First-principles data

orthorhombic Ni₂Mg in No. 62 by PBEsol => unit cell volume (Z = 4) 147.1 Å³
melilite-type MgSr₂Si₂O₇ by r2SCAN => unit cell volume 331.4 Å³, number of formula units Z 2, volume per atom 13.81 Å³
hexagonal Ru₂La₂I in No. 194 by r2SCAN+rVV10 => unit cell volume (10 atoms) 287.0 Å³
rhombohedral Np₃LiRb₂O₁₂ in No. 166 by r2SCAN => unit cell volume (hexagonal axes) 921.8 Å³, number of formula units Z 3, volume per atom 17.07 Å³
bcc In by r2SCAN => unit cell volume 53.38 Å³, number of atoms in the cell 2
trigonal Y₃N₂ in No. 164 by r2SCAN+SOC => unit cell volume 92.08 Å³, number of atoms in the cell 5
ZnAl3As3Se in Pmn21 by HSEsol => unit cell volume 360.0 Å³, number of atoms in the cell 16
monoclinic BiLaO₃ in No. 12 by LAK => unit cell volume 767.6 Å³, number of atoms in the cell 40
AlF3 in Pm-3m by WC => unit cell volume (4 atoms) 47.58 Å³
monoclinic Mg₂Ge₂P₃As in No. 5 by PBEsol => unit cell volume 361.0 Å³, number of formula units Z 2
monoclinic Sc₅SeS₅ in No. 12 by PET-OMAD-S (machine-learned potential) => unit cell volume (22 atoms) 415.5 Å³
tetragonal AuMoZr₂ in No. 123 by r2SCAN => unit cell volume 76.76 Å³, number of formula units Z 1
orthorhombic Ge₂SeTe in No. 31 by LDA => unit cell volume 186.8 Å³, number of formula units Z 2
alpha-Cu3V2O8 in P-1 by r2SCAN+U => unit cell volume 155.5 Å³, number of atoms in the cell 13
tetragonal AlPd₇Ge₂ in No. 139 by r2SCAN+D3(BJ)-ATM => unit cell volume (Z = 2) 309.1 Å³
FeMnCdPb in P4mm by MACE-MPA-0 (machine-learned potential) (remark: doubtful: it relaxed to a cell whose proportions differ from the given one's by over 8%) => unit cell volume 74.43 Å³, number of formula units Z 1, volume per atom 18.61 Å³
trigonal V₂Li₂MgBaO₈ in No. 147 by HSE06 => unit cell volume (14 atoms) 170.0 Å³, volume per atom 12.14 Å³
SrPd2CdAl in I-4m2 by PBEsol => unit cell volume 209.9 Å³, number of formula units Z 2, volume per atom 20.99 Å³
MnP-type NiSi in Pnma by PBEsol => unit cell volume (Z = 4) 94.53 Å³
HoTi2Ga4 in I4/mmm by r2SCAN => unit cell volume (14 atoms) 245.4 Å³
rhombohedral AlY₄Se₂ in No. 166 by r2SCAN => unit cell volume (hexagonal axes, Z = 3) 557.1 Å³, volume per atom 26.53 Å³
monoclinic MoW₃S₄O₄ in No. 6 by rVV10 => unit cell volume 181.1 Å³, number of formula units Z 1
cubic AlN in No. 216 by PBE => unit cell volume 85.56 Å³, number of atoms in the cell 8
rhombohedral GaLiSe₂ in No. 160 by PBE => unit cell volume (hexagonal axes) 290.2 Å³, number of formula units Z 3, volume per atom 24.18 Å³
tetragonal CuCeNTe in No. 129 by r2SCAN => unit cell volume 154.7 Å³, number of atoms in the cell 8, volume per atom 19.34 Å³
monoclinic Ti₃Mn₂O₈ in No. 12 by r2SCAN => unit cell volume 291.2 Å³, number of atoms in the cell 26
cubic CaF₂ by PBE => unit cell volume (12 atoms) 167.8 Å³
tetragonal VTa₂ in No. 129 by PET-OMat-S (machine-learned potential) => unit cell volume (Z = 2) 100.6 Å³
InAlPSb in P3m1 by PBE => unit cell volume 112.5 Å³, number of formula units Z 1
trigonal ordered Ga₀.₅Al₀.₅As in No. 156 by MACE-MPA-0 (machine-learned potential) => unit cell volume (4 atoms) 94.54 Å³
tetragonal Pb₂Ga₁₄La₃ in No. 139 by r2SCAN => unit cell volume 839.4 Å³, number of atoms in the cell 38
rhombohedral Rb₂GeSe₂O₈ in No. 166 by HSE06 => unit cell volume (hexagonal axes, Z = 3) 615.0 Å³